According to r2SCAN+U, ZnVO3 [Pnma] has a cell volume (Z = 4) of 192.8 Å³.

According to MACE-MPA-0 (machine-learned potential), MgZnRh₄O₈ [F-43m] has a unit-cell volume of 648.8 Å³ and a number of formula units Z of 4.

According to DFT-PBEsol, Ni₃AgCoCuSn₂ [Pm] has a unit cell volume of 107.9 Å³ and a number of atoms in the cell of 8.

According to LAK, marcasite-type osmium diantimonide has a volume of the conventional unit cell (6 atoms) of 136.0 Å³ and a volume per atom of 22.67 Å³.

At the DFT-PBEsol level, K₆AlO₃ [P-1] shows a conventional cell volume of 757.2 Å³ and a number of formula units Z of 2.

At the MACE-MPA-0 (a learned potential that was trained on PBE), at its own relaxed structure and not DFT's level, CdI2-type cobaltous bromide shows a cell volume of 79.50 Å³ and a number of atoms in the cell of 3.

At the PET-MAD-S 1.6 (machine-learned potential) level, zirconium(III) nitride [P6₃/mmc] shows a unit cell volume of 50.28 Å³ and a number of atoms in the cell of 4.

According to r2SCAN0+SOC, ordered Rb₀.₅K₀.₅Br [R-3m] has a cell volume V (hexagonal axes, 12 atoms) of 462.1 Å³.

At the rigid-ion Morse (force field) level, titanium(IV) oxide(B) [C2/m] (remark: doubtful: it relaxed to a cell whose proportions differ from the given one's by over 8%) shows a cell volume V of 294.0 Å³, a number of formula units Z of 8 and a volume per atom of 12.25 Å³.

At the DFT-r2SCAN level, Sc₄Hf₃O₁₂ [R3] shows a conventional cell volume (hexagonal axes, Z = 3) of 657.2 Å³.

At the vdW-DF-cx level, Re2SeS3 [P-1] shows a cell volume of 449.8 Å³ and a number of formula units Z of 4.

According to r2SCAN+rVV10, Ba₃Sc₂Bi₄ [C2/m] has a volume of the unit cell of 697.5 Å³ and a number of formula units Z of 2.

At the DFT-r2SCAN level, AlB2 [P6/mmm] shows a volume of the unit cell (3 atoms) of 25.35 Å³.

According to EAM (force field), gold has a conventional cell volume (4 atoms) of 71.63 Å³.

At the PET-OMat-S (machine-learned potential) level, HfTiZr4Sn4 [P4/m] shows a unit cell volume of 224.0 Å³ and a number of atoms in the cell of 10.

At the r2SCAN+rVV10 level, Y₈O₇(O₂)₅ [P-1] shows a volume of the unit cell (Z = 2) of 627.5 Å³.

At the DFT-r2SCAN level, Ga₄AlAsBi₄ [Imm2] shows a unit-cell volume (Z = 2) of 601.2 Å³.

At the DFT-PBEsol level, BaSrZr₂O₆ [Pmm2] shows a volume of the conventional unit cell of 144.4 Å³ and a number of formula units Z of 1.

According to DFT-PBE, WMo3N2 [Cm] has a volume of the unit cell of 292.6 Å³, a number of formula units Z of 4 and a volume per atom of 12.19 Å³.

At the DFT-r2SCAN level, Y₃InTe₆ [I4₁/amd] shows a cell volume (Z = 8) of 2963 Å³ and a volume per atom of 37.04 Å³.

According to OFR2, Sc₂Ti₂O₇ [Fd-3m] has a cell volume of 934.7 Å³, a number of atoms in the cell of 88 and a volume per atom of 10.62 Å³.

At the DFT-r2SCAN level, Ta2Ti [P63/mmc] shows a cell volume (Z = 2) of 107.1 Å³ and a volume per atom of 17.85 Å³.

At the DFT-PBEsol level, Zr₂GaSe₄ [P2/m] shows a volume of the conventional unit cell (7 atoms) of 175.3 Å³.

According to DFT-PBEsol, NaScF4 [R-3m] has a unit cell volume (hexagonal axes) of 218.5 Å³ and a number of formula units Z of 3.